Calculated properties

Compound & Space group & Method & Result \\
\hline
Se4SnTe & C2/m & PET-OMat-S+D3(BJ) (machine-learned potential) & unit cell volume 315.2 Å³; number of formula units Z 2 \\
tetragonal O2Zr & - & LAK & unit cell volume 70.08 Å³; number of atoms in the cell 6; volume per atom 11.68 Å³ \\
Ta2Ni2RuSi & Cmcm & r2SCAN meta-GGA & conventional cell volume 322.8 Å³; number of formula units Z 4 \\
In3NbTi6 & P2_1/m & r2SCAN meta-GGA & unit-cell volume 370.8 Å³; number of formula units Z 2; volume per atom 18.54 Å³ \\